Simulation summary

compound, space group, system, functional, remark, result
Rb₃UCl₆, P2₁/c, -, r²SCAN+U shifted to the HSE06 gap, -, "lowest photon energy with direct absorption coefficient α_dir ≥ 1 μm⁻¹ 3.30 eV; calculated absorption onset relative to the band gap 0.32 eV; lowest photon energy with direct absorption coefficient α_dir ≥ 10 μm⁻¹ 3.35 eV; direct absorption coefficient at 589 nm 0.00 per μm; ideal solar cell efficiency η (thickness L = 0.5 μm, direct absorption) 1.9 %"
Na3VO4, I-42m, -, r²SCANh, -, calculated minimum direct energy gap 5.426 eV
film of NbN (100) [Fm3̄m] on AlInP₂ (100) [P4̄m2] [zincblende (110)], -, -, r²SCAN+rVV10, -, shortest interatomic distance across the interface 1.89 angstrom; interfacial dipole -1.48 eV
C₄H₈N₁₆O₂, P1̄, -, HSE, -, calculated minimum direct energy gap 2.47 eV; calculated E_g (with SOC) 2.47 eV
antifluorite K₂PtCl₆, -, point defect Ptᵢ, r²SCAN+rVV10 with HSE06 band edges, further charges may be stable, "zero-phonon line for electron capture in charge state +2 1.53 eV; reorganisation energy λ for electron capture by a centre of charge +2 0.48 eV; average phonon energy for electron capture in charge state +2 34 meV; HR factor S, lower limit (e⁻ capture, charge state +2) 13.9; classical nonradiative multiphonon (NMP) barrier for electron capture in charge state +2 0.58 eV; peak emission energy E_em for electron capture at charge +2 (if radiative) 1.06 eV"
NaCuCrTe₃, P2₁/m, -, r²SCAN+rVV10, -, total DOS at the Fermi energy calculated with SOC 0.30 per eV per atom
CsAlPo₂, C2/c, -, HSE, -, calculated energy band gap 2.3 eV
Sr₂MnGaO₅, Ima2, calculated at 300 K, r²SCAN+U, -, frequency ω at which the normalized cumulative κ_L reaches 50% 60 1/cm; frequency ω at which the normalized cumulative κ_L reaches 90% 303 1/cm